First-principles data

Calculations on OsSbTe (P21/c) (temperature: 300, bands: hse06, carriers: electrons, doping: 19) with AMSET without the carriers' screening of phonons (r2SCAN's bands fitted to HSE06's, without spin-orbit coupling) yield a Seebeck coefficient calculated with AMSET at 300 K and an electron concentration of 10¹⁹ cm⁻³ of -356 μV/K, a peak n-type thermoelectric power factor S²σ at 300 K from AMSET of 8.4 μW/(cm K²), an AMSET power factor at 300 K and optimal electron doping along the most favourable axis of 13.2 μW/(cm K²), a best-to-worst-axis S²σ ratio at 300 K from AMSET, at the electron concentration that maximizes the best-axis S²σ of 3.0 and a maximum n-type thermoelectric figure of merit at 300 K for an assumed κL of 0.19.